1. parawollastonite (CaSiO3), C atom occupying an O lattice site, 4e Wyckoff site, (x, y, z) = (0.27, 0.12, 0.39): r2SCAN with HSE06 band edges charge-state transition level (-/2-) referenced to the VBM 5.24 eV, charge-state transition level (-/2-) under the CBM 1.47 eV